Simulation summary

crystal & space group & method & result \\
\hline
VFeRuPt & Pmmm & r²SCAN & bulk modulus B$_0$ 211 GPa \\
Ca3YSn12 & P4/mmm & r²SCAN & DOS(E$_F$) (with SOC) 0.38 per eV per atom \\
BaAg$_2$In$_2$ & C2/c & r²SCAN & ħω_p 3.72 eV; rms Fermi velocity ⟨v_F²⟩^(1/2) 5.15 ×10⁵ m/s; interconnect figure of merit ρλ 19.8 ×10⁻¹⁶ Ω m²; lowest plasma frequency ω$_p$ 3.50 eV; max. plasma freq. 3.87 eV; ρλ along the most favorable axis 18.5 ×10⁻¹⁶ Ω m² \\
PbCo(SeO$_3$)$_2$ & Pna2$_1$ & r2SCAN+U & bulk modulus B$_0$ 60 GPa \\